formula  symmetry  case  functional  remark  result
Ba2PaWO6  #225  -  r²SCAN+U  -  magnetization M 0.00 μ_B/atom
PbSnS3  Pnma  -  r²SCAN+rVV10  -  occupation n_3p per S atom 4.6; centroid of the occupied S 3p PDOS (E_VBM = 0) -2.39 eV
Hf4Ni15Al  #123  -  r²SCAN  -  total spin moment (SOC included) 0.29 μB per formula unit
MnAuZn  #107  -  r²SCAN  -  Mn local moment 4.18 Bohr magnetons; Au local moment 0.11 Bohr magnetons
P213 PtAl(100) on P42/mnm RuIn3(001)  -  -  r²SCAN+rVV10  this method failed a lab check: work of separation  work of separation W_sep 2.00 J m-2
BaPd2As2  I4/mmm  -  r²SCAN  -  1D u_rms(Ba) at 298 K 0.089 Å; 1D u_rms(Pd) at 298 K 0.097 Å; 1D u_rms(As) at 298 K 0.089 Å
Ba2Pt6GaAs  #166  (11-20)-oriented surface, 10.0-Å-thick slab  r²SCAN  -  mean nearest-neighbor separation 2.613 Å; geometric slab thickness excluding atomic radii 9.120 Å; minimum interatomic distance 2.427 Å
TiTaMn2  #225  -  r²SCAN  -  Ti-projected spin moment magnitude from a calculation with spin-orbit coupling 0.36 Bohr magnetons; Ta-projected spin moment magnitude from a calculation with spin-orbit coupling 0.22 Bohr magnetons; Mn-projected spin moment magnitude from a calculation with spin-orbit coupling 0.73 Bohr magnetons; total spin moment (SOC included) 0.62 μB per formula unit
NpPS  Cm  -  HSE06  -  calculated smallest direct band-gap energy E_g,dir 0.49 eV
YCo2BGe  I4mm  -  MACE-MPA-0 (machine-learned potential)  -  Voigt–Reuss–Hill shear modulus 71.08 GPa; VRH-averaged elastic modulus E 177.5 GPa; single-crystal elastic constant C11 216.0 GPa; single-crystal elastic constant C12 61.07 GPa; single-crystal elastic constant C13 87.56 GPa; single-crystal elastic constant C33 159.4 GPa
GdBe13  #226  (1 0 0)-oriented surface, outermost layer Gd, subsurface 2 Be and, on the other side, outermost layer 2 Be, subsurface 2 Be and 5 Be  r²SCAN  -  average surface formation energy 2.31 J m-2; mean tensile surface stress averaged over in-plane directions 1.6 N/m
Mg6In2Al  #15  -  r²SCAN  -  occupation n_5s per In atom 1.7; DOS-weighted average of E − E_F over occupied In 5s states -5.45 eV; occupation n_5p per In atom 3.2; DOS-weighted average of E − E_F over occupied In 5p states -2.66 eV; occupation n_3p per Al atom 3.2; DOS-weighted average of E − E_F over occupied Al 3p states -2.56 eV
cubic scandium sesquioxide  #206  Zr substituting for Sc complexed with Mg substituting for Sc  HSE06  -  μ_spin(q = +1) 1 Bohr magnetons; μ_spin(q = 0) 0 Bohr magnetons; μ_spin(q = -2) 0 Bohr magnetons
In0.625Ga0.375Sb/In0.875Al0.125Sb heterostructure, pseudomorphic on InAs0.25Sb0.75(001)  -  -  HSE06+SOC  a layer has next to no gap  conduction band offset (In0.875Al0.125Sb relative to In0.625Ga0.375Sb) 0.232 eV; valence band offset (In0.625Ga0.375Sb relative to In0.875Al0.125Sb) 0.050 eV; calculated energy gap of In0.625Ga0.375Sb 0.042 eV; calculated energy gap of In0.875Al0.125Sb 0.323 eV
Heusler Pd2HfSn  #225  -  r²SCAN  -  mean Bader atomic volume of palladium 19.1 Å^3; mean Bader atomic volume of hafnium 13.5 Å^3; mean Bader atomic volume of tin 18.9 Å^3
AgInSTe  #9  -  r²SCAN  -  effective mass of electrons 0.09 m₀
SrInClBr2  #11  (001) biaxial strain, ε = +1.2%  HSE06  -  calculated band gap 3.73 eV
zirconium nickel stannide half-Heusler  -  600 K  r²SCAN  -  cubic anharmonic force as a percentage of the harmonic force at classical thermal displacements 18; four-phonon percentage of the total scattering rate of heat-carrying phonons 9; Wigner coherence term as a percentage of total κ_L 2
Mg2PtSi  P63/mmc  neutral Mg vacancy, Mg-rich  r²SCAN  -  formation energy -0.56 eV
PaTl3Po4  #65  -  r²SCAN+rVV10  -  energy separation between the two highest valence bands 0.67 eV
InGa2N3  #36  -  r²SCAN  -  ρ_calc 6.50 g/cm³; ΔE vs. competing phases 12 meV atom⁻¹; cohesive energy 4.20 eV/atom
CaLu2S4  #62  -  r²SCAN  -  C44 26.1 GPa; C55 38.7 GPa; C66 48.6 GPa
SrV2O(PO4)2  #62  -  r²SCAN+U  -  √⟨u_a²⟩ of P at 298 K 0.071 Å; r.m.s. amplitude of vibration of phosphorus parallel to the b axis at 298 K 0.064 Å; √⟨u_c²⟩ of P at 298 K 0.090 Å; √⟨u_a²⟩ of O at 298 K 0.097 Å; r.m.s. amplitude of vibration of oxygen parallel to the b axis at 298 K 0.094 Å; √⟨u_c²⟩ of O at 298 K 0.116 Å
IrGaS  Pmn21  -  MS2  -  effective mass of electrons 0.56 m₀